When Sc3Ni15Rh5P6 [R3m] is calculated with r2SCAN, the formation energy is -0.68 eV per atom.